First-principles data

r2SCAN meta-GGA gives orthorhombic FeAg2GeSe4 (Pmn2_1, no. 31) a S_vib(50 K) of 63.2 J/(mol K), a S_vib(100 K) of 142.4 J/(mol K), a S_vib(200 K) of 256.0 J/(mol K), a S_vib(298 K) of 330.4 J/(mol K), a S_vib(600 K) of 466.4 J/(mol K) and a S_vib(1000 K) of 568.0 J/(mol K). In the lab, FeAg2GeSe4 (phase not stated) shows a standard entropy of 327.3 J/(mol K) (298 K, second of two phase regions, EMF of galvanic cells).
r2SCAN meta-GGA predicts that Bi2MgHfO6 (P21/c) has a heat capacity at constant volume (50 K) of 48 J/(mol K), a heat capacity at constant volume (100 K) of 100 J/(mol K), a heat capacity at constant volume (200 K) of 173 J/(mol K), a heat capacity at constant volume (298 K) of 207 J/(mol K), a heat capacity at constant volume (600 K) of 237 J/(mol K) and a heat capacity at constant volume (1000 K) of 245 J/(mol K).
r2SCAN meta-GGA predicts that orthorhombic Zn5Au6Cu (Cmmm, no. 65) has a formation energy relative to the convex hull of 5 meV atom⁻¹, a cohesive energy per atom of 2.85 eV/atom, a total density of states (TDOS) at EF of 0.23 per eV per atom, a bare Sommerfeld coefficient of 6.6 mJ/(mol K²), a theoretical density of 14.12 g/cm^3 and a SOC-corrected formation energy of -0.208 eV/atom.
PBEsol+DMFT gives tetragonal Ni3Ir (P4/mmm, no. 123) an electronic specific heat coefficient of 36.040 mJ/(mol K²).
r²SCAN+rVV10 gives orthorhombic Sc4SBr6 (Pbam, no. 55) a formation energy relative to the convex hull of 10 meV atom⁻¹, a cohesive energy per atom of 4.51 eV/atom, a total density of states (TDOS) at EF of 0.32 per eV per atom, a bare Sommerfeld coefficient of 8.4 mJ/(mol K²) and a theoretical density of 3.85 g/cm^3.
r²SCAN+U predicts that rhombohedral CoZnBi2O6 (R3, no. 146) has a heat capacity at constant volume (50 K) of 40 J/(mol K), a heat capacity at constant volume (100 K) of 91 J/(mol K), a heat capacity at constant volume (200 K) of 167 J/(mol K), a heat capacity at constant volume (298 K) of 204 J/(mol K), a heat capacity at constant volume (600 K) of 236 J/(mol K) and a heat capacity at constant volume (1000 K) of 244 J/(mol K).
r2SCAN meta-GGA predicts that AgIn2:Fe,Bi (3 Fe_Ag per 8 Ag sites, 8 Bi_In per 16 In sites) (remark: it fails the test of stability) has a volume change relative to the constituent elements of -9.50 %, an enthalpy of formation from the elements of 0.107 eV/atom and an energy relative to the lowest-energy decomposition products of 0.13 eV/atom.
r2SCAN meta-GGA gives hexagonal Sn2Pt4YCa (P-6m2, no. 187) a formation energy relative to the convex hull of 45 meV atom⁻¹, a cohesive energy per atom of 5.38 eV/atom, a total density of states (TDOS) at EF of 0.49 per eV per atom, a bare Sommerfeld coefficient of 9.28 mJ/(mol K²), a theoretical density of 11.73 g/cm^3 and a SOC-corrected formation energy of -0.914 eV/atom.
r²SCAN+rVV10 gives orthorhombic Ca4AsNTe (Cmcm, no. 63) a S_vib(50 K) of 24.5 J/(mol K), a S_vib(100 K) of 78.4 J/(mol K), a S_vib(200 K) of 166.6 J/(mol K), a S_vib(298 K) of 228.2 J/(mol K), a S_vib(600 K) of 344.4 J/(mol K) and a S_vib(1000 K) of 431.9 J/(mol K).
r2SCAN meta-GGA gives rhombohedral IrCaF6 (R-3, no. 148) a heat capacity at constant volume (50 K) of 43.2 J/(mol K), a heat capacity at constant volume (100 K) of 90.4 J/(mol K), a heat capacity at constant volume (200 K) of 145.6 J/(mol K), a heat capacity at constant volume (298 K) of 168.8 J/(mol K), a heat capacity at constant volume (600 K) of 190.4 J/(mol K) and a heat capacity at constant volume (1000 K) of 196.0 J/(mol K).
r2SCAN meta-GGA gives tetragonal RhVTaTi (P4mm, no. 99) a formation energy relative to the convex hull of 51 meV atom⁻¹, a cohesive energy per atom of 6.11 eV/atom, a total density of states (TDOS) at EF of 0.53 per eV per atom, a bare Sommerfeld coefficient of 4.96 mJ/(mol K²), a theoretical density of 10.39 g/cm^3 and a SOC-corrected formation energy of -0.421 eV/atom.
r2SCAN meta-GGA gives cubic AgCuZrMg (F-43m, no. 216) a formation energy relative to the convex hull of 62 meV atom⁻¹, a cohesive energy per atom of 3.67 eV/atom, a total density of states (TDOS) at EF of 0.41 per eV per atom, a bare Sommerfeld coefficient of 3.84 mJ/(mol K²) and a theoretical density of 6.79 g/cm^3.